Calculated properties

r²SCAN predicts that La1 O1 P1 in Cmcm has a cell volume of 228.1 Å³ and a number of atoms in the cell of 12.

SCAN+rVV10 predicts that Au5 Pu1 in P6/mmm has a cell volume of 119.5 Å³ and a number of atoms in the cell of 6.